DFT results

1. Mg5Pd4Pt [P4/mmm]: PET-OMAD-S (machine-learned potential) unit cell volume (10 atoms) 154.8 Å³
2. monoclinic ordered Zn<sub>2</sub>Sn<sub>0.5</sub>Ge<sub>0.5</sub>O<sub>4</sub> [C2/m]: MACE-MPA-0 (machine-learned potential) unit cell volume (56 atoms) 649.6 Å³
3. triclinic Te<sub>2</sub>Se [P1]: LDA unit cell volume (Z = 1) 83.55 Å³
4. rhombohedral Nb<sub>4</sub>Si [R-3]: r2SCAN unit cell volume (hexagonal axes) 2027 Å³, number of atoms in the cell 120
5. tetragonal SiC<sub>3</sub> [P-4m2]: LDA unit cell volume (Z = 1) 31.30 Å³
6. Pb2HgO2Br2 [C2/m]: r²SCAN+rVV10 unit cell volume 321.9 Å³, number of atoms in the cell 14, volume per atom 22.99 Å³
7. monoclinic Mg<sub>2</sub>GeSiN<sub>4</sub> [P2<sub>1</sub>]: r2SCAN unit cell volume 178.2 Å³, number of formula units Z 2, volume per atom 11.13 Å³
8. La6Mg2P3S4 [R-3m]: r²SCAN+rVV10 unit cell volume (hexagonal axes) 1104 Å³, number of formula units Z 3
9. rhombohedral BiCaSeS [R3m]: PBEsol unit cell volume (hexagonal axes, 12 atoms) 306.6 Å³, volume per atom 25.55 Å³
10. orthorhombic SnLi<sub>4</sub>S<sub>3</sub>O [Cmc2<sub>1</sub>]: PBE unit cell volume (36 atoms) 634.7 Å³
11. tetragonal calcium titanate [I4/mcm]: rigid-ion Morse (force field) unit cell volume (Z = 4) 225.7 Å³, volume per atom 11.28 Å³
12. monoclinic CdBi<sub>2</sub>S<sub>4</sub> [C2/m]: optB86b-vdW unit cell volume 684.9 Å³, number of atoms in the cell 28, volume per atom 24.46 Å³
13. trigonal ZnMg<sub>5</sub>O<sub>6</sub> [P31m]: PET-MAD-S 1.6 (machine-learned potential) unit cell volume 141.5 Å³, number of formula units Z 1
14. CdZnTe2 [Pmm2]: PBEsol unit cell volume 371.1 Å³, number of formula units Z 3, volume per atom 30.92 Å³
15. tetragonal SnCdO<sub>2</sub> [I4mm]: r2SCAN unit cell volume 144.0 Å³, number of formula units Z 2, volume per atom 18.00 Å³
16. triclinic In<sub>2</sub>LaKI<sub>5</sub>Cl [P1]: PBEsol unit cell volume 441.1 Å³, number of atoms in the cell 10
17. delafossite copper indium oxide: PBEsol unit cell volume (hexagonal axes, Z = 3) 163.8 Å³
18. rhombohedral ZnYPO [R-3m]: HSE06 unit cell volume (hexagonal axes) 395.3 Å³, number of atoms in the cell 24, volume per atom 16.47 Å³
19. triclinic Cr<sub>2</sub>O<sub>7</sub>As [P1]: r²SCAN+U unit cell volume 126.0 Å³, number of formula units Z 1, volume per atom 12.60 Å³
20. tetragonal Ni<sub>2</sub>Lu<sub>3</sub>O<sub>6</sub> [I4/mmm]: r2SCAN unit cell volume 249.7 Å³, number of formula units Z 2
21. C49 TiSi2 [Cmcm]: LAK unit cell volume (12 atoms) 171.6 Å³
22. cubic Ga<sub>2</sub>MnV [F-43m]: r2SCAN (remark: doubtful: a missing or small moment may come from starting with too little spin, or none) unit cell volume (16 atoms) 203.8 Å³, volume per atom 12.73 Å³
23. PtNi6Cu [P4/mmm]: r2SCAN unit cell volume (8 atoms) 90.48 Å³
24. Lu5Sn3O [I4/mcm]: r2SCAN unit cell volume 856.8 Å³, number of formula units Z 4, volume per atom 23.80 Å³
25. orthorhombic Mn<sub>2</sub>Ca<sub>2</sub>O<sub>5</sub> [Pbam]: r²SCAN+U unit cell volume (Z = 2) 206.1 Å³
26. monoclinic GaIn<sub>2</sub>Se<sub>2</sub>S [Cm]: SevenNet-l3i5+D3(BJ) (machine-learned potential) unit cell volume (Z = 4) 653.5 Å³
27. orthorhombic IrAu<sub>2</sub>O<sub>3</sub> [Pmn2<sub>1</sub>]: r2SCAN unit cell volume 1026 Å³, number of atoms in the cell 72, volume per atom 14.25 Å³
28. chalcopyrite CuGaTe2 [I-42d]: LDA unit cell volume 413.7 Å³, number of formula units Z 4, volume per atom 25.86 Å³
29. orthorhombic In<sub>3</sub>GaAs<sub>3</sub>Bi [Amm2]: PBEsol unit cell volume 465.1 Å³, number of atoms in the cell 16
30. cubic In<sub>2</sub>Rh [Fm-3m]: r2SCAN unit cell volume 252.5 Å³, number of atoms in the cell 12
31. LaHf2Sn [Cmcm]: r2SCAN unit cell volume (Z = 4) 439.2 Å³
32. trigonal PtK<sub>2</sub>C<sub>2</sub> [P-3m1]: PBE unit cell volume (Z = 1) 122.7 Å³